Computed values

Q: What does PBE+D3(BJ) give for B3 Ga1 N3 P1 (space group Pmm2, no. 25)?
A: The cell volume V is 94.51 Å³ and the number of formula units Z is 1.

Task: estimate the rev-vdW-DF2 result for germyl chloride (space group Cmc2₁, no. 36).
Answer: unit cell volume 322.6 Å³ and number of formula units Z 4

Q: What does GGA-PBEsol give for Mo1 Si6 W2 (space group C222, no. 21)?
A: The cell volume is 239.9 Å³, the number of formula units Z is 2 and the volume per atom is 13.33 Å³.

Q: What does rev-vdW-DF2 give for S2 Se2 Sn1 V1 (space group C2/m, no. 12)?
A: The volume of the unit cell (12 atoms) is 258.1 Å³ and the volume per atom is 21.51 Å³.

Task: estimate the PET-OMAD-S (machine-learned potential) result for C16 Zr₂Ni.
Answer: volume of the conventional unit cell (Z = 4) 212.1 Å³

Task: estimate the r²SCAN result for Cr1 Hf1 V1 (space group Imma, no. 74).
Answer: cell volume V (12 atoms) 191.8 Å³

Q: What does r²SCAN give for Au3 Hf1 (space group I4/mmm, no. 139)?
A: The volume of the unit cell (8 atoms) is 144.3 Å³ and the volume per atom is 18.04 Å³.

Task: estimate the r2SCAN+SOC result for Mo2 Nb1 Si2 (space group P4/mbm, no. 127).
Answer: volume of the conventional unit cell 147.8 Å³ and number of formula units Z 2

Task: estimate the r²SCAN result for Cl9 Pb3 Sc1 (space group R3̄, no. 148).
Answer: unit-cell volume (hexagonal axes) 2189 Å³ and number of formula units Z 6

Q: What does r²SCAN give for Sc2PtCu2 (space group Immm)?
A: The unit cell volume is 164.8 Å³ and the number of formula units Z is 2.

Q: What does r2SCANh give for Mo1 N4 Sc3 (space group P2/c, no. 13)?
A: The unit-cell volume (Z = 2) is 174.4 Å³.

Q: What does GGA-PBE give for ScGaN2 (space group P3m1)?
A: The unit cell volume is 53.38 Å³ and the number of atoms in the cell is 4.

Q: What does GGA-PBE give for Se5 Te1 Zn6 (space group R32, no. 155)?
A: The volume of the conventional unit cell (hexagonal axes, 36 atoms) is 738.4 Å³.

Task: estimate the SevenNet-0+D3(BJ) (machine-learned potential) result for SnGeO4 (space group P-421m).
Answer: unit-cell volume 131.3 Å³ and number of atoms in the cell 12

Q: What does MACE-MPA-0+D3(BJ) (machine-learned potential) give for AsTaO4 (space group Pnna)?
A: The unit-cell volume (24 atoms) is 324.6 Å³.

Task: estimate the r²SCAN result for HfTiPd4 (space group P42/mmc).
Answer: unit cell volume 384.9 Å³ and number of formula units Z 4